Compound  Space group  Functional  Result
K2LiVCl6  Fm-3m  r²SCAN+U  cell volume V 952.8 Å³; number of formula units Z 4
Ca2TiO4  I4/mmm  GGA-PBEsol  cell volume V (Z = 2) 171.8 Å³